GGA-PBEsol run on AgIO3 (space group Pca21) finished: enthalpy of formation = -0.31 eV/atom; vs expt.: formation enthalpy = -171.1 kJ/mol (298 K)
r2SCAN+rVV10 run on Cu2HgSiTe2S2 (space group C2) finished: mean atomic volume = 23.0 A^3/atom
r²SCAN run on Sc₂Pt₂Al₃Ge (space group Cm, No. 8) finished: volume-normalised absorption cross-section of a small spherical particle in water over 400–700 nm = 14 μm²/μm³, volume-normalised absorption cross-section of a small spherical particle in water over 700–1350 nm = 4.4 μm²/μm³
HSE run on Cs2K2SnGeF12 (space group C2) finished: calculated E_gap = 7.71 eV
r2SCAN+rVV10 run on Ca₂Sn₂Bi₃ (space group C2/m, No. 12) finished: Bader partial charge averaged over Ca sites = 1.38 e, Bader partial charge averaged over Sn sites = -0.28 e, Bader partial charge averaged over Bi sites = -0.73 e
r2SCAN + SOC run on InGeSe₃ (space group P3̄1m, No. 162) (remark: The undoped crystal's own electrons and holes change the coefficient by 10 μV/K or more up to 10¹⁸ per cm³ at 900 K, and the second set's often at heavier doping and lower temperature too. Those values hang on the gap, and on giving electrons and holes the same relaxation time. r2SCAN usually makes a gap too narrow. HSE06 gives these bands a gap of 1.38 eV) finished: undoped conductivity σ divided by scattering time τ at 600 K = 0.00030 ×10¹⁸ per Ω m s, undoped conductivity σ divided by scattering time τ at 900 K = 0.015 ×10¹⁸ per Ω m s
r²SCAN run on SrPd₃Al₂ (space group Cmcm, No. 63) finished: CIELAB lightness L* = 83, a* value = 1, b* = 11, chroma C* = 11
r²SCAN run on Sc₃Ti₅N₈ (space group R3̄m, No. 166), (011̄2) face, top layer Sc₂Ti₂N₄, then ScTi₃N₄ finished: vacuum work function = 2.34 eV
r²SCAN run on Cu₂MnSnSe₂S₂ (space group C2, No. 5), temperature: 300 K finished: median MFP of heat-carrying phonons = 150 nm, median speed of heat-carrying phonons = 2.2 km s⁻¹, median τ of heat-carrying phonons = 57 ps
r2SCAN+rVV10 run on film of monoclinic ScAl₃N₄(010) on face-centered cubic Pt(111) (remark: an idealized interface; this method failed its lab check) finished: inverse areal capacitance of the interface with ions free to relax = -0.2 m²/F, relaxed-ion interfacial contribution to the equivalent oxide thickness = -0.1 angstrom
r2SCAN+rVV10 run on Ag2MnSiSe4 (space group Pmn21) finished: main component V_zz of the EFG tensor at Ag = -5.15 ×10²¹ V/m², (V_xx − V_yy)/V_zz at the Ag site = 0.76, main component V_zz of the EFG tensor at Mn = 1.65 ×10²¹ V/m², (V_xx − V_yy)/V_zz at the Mn site = 0.15, magnitude of the Mn quadrupole coupling constant = 13.2 MHz, highest zero-field quadrupole resonance frequency of the Mn nuclei = 3.93 MHz
r2SCAN + SOC run on Ag₂Te₂O₅ (space group Ima2, No. 46) finished: valence-band spin-splitting energy = 6 meV, conduction band spin-splitting energy = 7 meV